According to AMSET (r²SCAN's bands fitted to HSE06's, with spin-orbit coupling), B2O3 (Pbca) (temperature: 300, bands: hse06, carriers: electrons, doping: 19) has a Seebeck coefficient calculated with AMSET at 300 K and an electron concentration of 10¹⁹ cm⁻³ of -282 μV K⁻¹, an AMSET-calculated power factor (PF) at 300 K, maximised over electron concentration of 8.8 μW/(cm K²), an AMSET-calculated best-axis power factor (PF) at 300 K, maximized over electron concentration of 11.5 μW/(cm K²), a ratio of the maximum n-type power factor along the best axis to the worst-axis power factor at the same carrier concentration (AMSET, 300 K) of 2.0 and a peak n-type ZT at 300 K with an assumed lattice thermal conductivity of 0.22.